When Y3Pd4As4 in Immm is calculated with PBEsol+DMFT, the Sommerfeld coefficient is 8.15 mJ/(mol K²). We ran PBEsol+DMFT on tetragonal NbZn in P4/mmm and found that its Sommerfeld coefficient is 2.600 mJ/(mol K²). We ran PBEsol+DMFT on tetragonal V₂MnOs in P4/mmm and found that its Sommerfeld coefficient is 11.428 mJ/(mol K²). When an atomically thin sheet of monoclinic Ti₂VSn₂S₁₀ in C2/m (thickness of 2 layers) is calculated with PBEsol+DMFT, the Sommerfeld coefficient is 42.72 mJ/(mol K²). We ran PBEsol+DMFT on tetragonal CaRhCoP₂ in I-4m2 (+3% shear, axes [110] and [001]) and found that its Sommerfeld coefficient is 11.430 mJ/(mol K²). We ran PBEsol+DMFT on tetragonal TiCu₂Al in P4/mmm and found that its Sommerfeld coefficient is 11.444 mJ/(mol K²). We ran PBEsol+DMFT on a (100) slab of Pt₈Al (~8 Å thick ({110} of the parent cubic lattice), outermost Pt replaced by Ni) and found that its Sommerfeld coefficient is 87.219 mJ/(mol K²). When monoclinic TaVC in Cm is calculated with PBEsol+DMFT, the Sommerfeld coefficient is 3.102 mJ/(mol K²). We ran PBEsol+DMFT on tetragonal NiAgGa₄ in P4/mmm and found that its Sommerfeld coefficient is 5.124 mJ/(mol K²). We ran PBEsol+DMFT on Sc2CoAs in Amm2 and found that its Sommerfeld coefficient is 8.888 mJ/(mol K²). When the (100) surface plane of monoclinic PtNi₂ in C2/m (slab thickness = 7.7 Å) is calculated with PBEsol+DMFT, the Sommerfeld coefficient is 40.59 mJ/(mol K²). We ran PBEsol+DMFT on Hf2TaMn3 in R-3m and found that its Sommerfeld coefficient is 48.828 mJ/(mol K²). When tetragonal LaCoSi in P4/nmm is calculated with PBEsol+DMFT, the Sommerfeld coefficient is 12.258 mJ/(mol K²). We ran PBEsol+DMFT on Co5In2Ni in R3m (+2% biaxial strain in the (10-10) plane) and found that its Sommerfeld coefficient is 168.24 mJ/(mol K²). We ran PBEsol+DMFT on orthorhombic ordered TiI₂.₅Br₀.₅ in Amm2 ((001) in-plane biaxial strain of +2%) and found that its Sommerfeld coefficient is 25.556 mJ/(mol K²). We ran PBEsol+DMFT on monoclinic ordered Ta₀.₅Nb₀.₅S₂ in Pm and found that its Sommerfeld coefficient is 5.412 mJ/(mol K²).